DFT results

Q: What does r2SCAN meta-GGA give for Cu2Ge (P-62m, No. 189)?
A: The ρ × λ (worst axis) is 13.3 ×10⁻¹⁶ Ω m².

Q: What does r2SCAN meta-GGA give for Pt3Pr7 (P63mc, No. 186)?
A: The ρ × λ (worst axis) is 36.9 ×10⁻¹⁶ Ω m².

Task: estimate the r2SCAN meta-GGA result for Ir2CaSiAs (P4/nmm, No. 129).
Answer: ρ × λ (worst axis) 34.9 ×10⁻¹⁶ Ω m²

Task: estimate the r2SCAN meta-GGA result for TbMo6S8 (R-3).
Answer: ρ × λ (worst axis) 96.9 ×10⁻¹⁶ Ω m²

Q: What does r2SCAN meta-GGA give for Ta4C2SbP (P-6m2)?
A: The ρ × λ (worst axis) is 13.6 ×10⁻¹⁶ Ω m².

Task: estimate the r2SCAN meta-GGA result for BiAu3Mg4 (R-3m, No. 166).
Answer: ρ × λ (worst axis) 14.4 ×10⁻¹⁶ Ω m²

Q: What does r2SCAN+rVV10 give for Dy6FeTe2 (P-62m)?
A: The ρ × λ (worst axis) is 68.7 ×10⁻¹⁶ Ω m² and the spin polarisation of the current is -30 %.

Task: estimate the r2SCAN meta-GGA result for PtIr7Rh2 (P-1, No. 2).
Answer: ρ × λ (worst axis) 5.75 ×10⁻¹⁶ Ω m²

Q: What does r2SCAN meta-GGA give for Ni4Ti5P4 (I4/m, No. 87)?
A: The ρ × λ (worst axis) is 17.7 ×10⁻¹⁶ Ω m².

Task: estimate the r2SCAN meta-GGA result for Y8SiSe3S4 (R-3m, No. 166).
Answer: ρ × λ (worst axis) 25.8 ×10⁻¹⁶ Ω m²

Task: estimate the r2SCAN meta-GGA result for Rh4LaB4 (P42/n, No. 86).
Answer: ρ × λ (worst axis) 44.6 ×10⁻¹⁶ Ω m²

Q: What does r2SCAN meta-GGA give for La2PtSn4 (Amm2)?
A: The ρ × λ (worst axis) is 38.0 ×10⁻¹⁶ Ω m².

Task: estimate the r2SCAN meta-GGA result for Ni4Y3Si4 (Immm, No. 71).
Answer: ρ × λ (worst axis) 27.2 ×10⁻¹⁶ Ω m²

Q: What does r2SCAN meta-GGA give for FeMnHf (Imma, No. 74)?
A: The ρ × λ (worst axis) is 15.7 ×10⁻¹⁶ Ω m² and the spin polarisation of the current is 45 %.

Q: What does r2SCAN meta-GGA give for Al3Ag2Ba (C2/m, No. 12)?
A: The ρ × λ (worst axis) is 53.0 ×10⁻¹⁶ Ω m².

Q: What does r2SCAN meta-GGA give for Ga10PdLa2 (I4/mmm, No. 139)?
A: The ρ × λ (worst axis) is 48.9 ×10⁻¹⁶ Ω m².